| formula | space group | method | share of the equilibrium shape on {001} [%] |
|---|---|---|---|
| In2 Rb1 Tl2 | I4/mmm | r2SCAN+rVV10 | 1.4 |